Crystal	Space group	Method	Remark	Result
Au6Cs4S5	P31m, #157	r2SCAN and r2SCAN+rVV10	signs depend on the cell's orientation	electrons' part of the Pockels coefficient (r33) -2.28 pm/V; electrons' part of the Pockels coefficient (r13) 0.39 pm/V; electrons' part of the Pockels coefficient (r11) 0.10 pm/V; electrons' part of the Pockels coefficient (r51) 0.49 pm/V
BiGaTe	Cm, #8	r2SCAN and r2SCAN+rVV10	signs depend on the cell's orientation	electrons' part of the Pockels coefficient (r11) 1.86 pm/V; electrons' part of the Pockels coefficient (r31) 0.80 pm/V; electrons' part of the Pockels coefficient (r13) 0.62 pm/V; electrons' part of the Pockels coefficient (r62) -1.82 pm/V; electrons' part of the Pockels coefficient (r51) 0.62 pm/V; electrons' part of the Pockels coefficient (r23) 0.99 pm/V
half-Heusler PtSbSc	-	r²SCAN	signs depend on the cell's orientation	electrons' part of the Pockels coefficient (r41) 6.86 pm/V
AgBiMo2O8	I-4, #82	r²SCAN	signs depend on the cell's orientation	electrons' part of the Pockels coefficient (r51) 1.03 pm/V; electrons' part of the Pockels coefficient (r63) -0.38 pm/V; electrons' part of the Pockels coefficient (r41) -0.42 pm/V; electrons' part of the Pockels coefficient (r13) 0.94 pm/V
CdAlSbSe	R3m	r2SCAN and r2SCAN+rVV10	signs depend on the cell's orientation	electrons' part of the Pockels coefficient (r51) -2.56 pm/V; electrons' part of the Pockels coefficient (r22) -2.77 pm/V; electrons' part of the Pockels coefficient (r13) -2.58 pm/V; electrons' part of the Pockels coefficient (r33) 2.36 pm/V
As3Ru2Sb	Pm, #6	r²SCAN	signs depend on the cell's orientation	electrons' part of the Pockels coefficient (r11) -0.88 pm/V; electrons' part of the Pockels coefficient (r23) -0.35 pm/V; electrons' part of the Pockels coefficient (r13) -0.30 pm/V; electrons' part of the Pockels coefficient (r53) 0.24 pm/V; electrons' part of the Pockels coefficient (r33) -0.16 pm/V; electrons' part of the Pockels coefficient (r51) -0.27 pm/V
Ba2N4TiZr	P4mm, #99	r²SCAN	signs depend on the cell's orientation	electrons' part of the Pockels coefficient (r51) 1.52 pm/V; electrons' part of the Pockels coefficient (r13) 1.40 pm/V; electrons' part of the Pockels coefficient (r33) 1.82 pm/V
BaO8SrW2	I-4m2, #119	r²SCAN	signs depend on the cell's orientation	electrons' part of the Pockels coefficient (r13) -0.04 pm/V; electrons' part of the Pockels coefficient (r51) -0.04 pm/V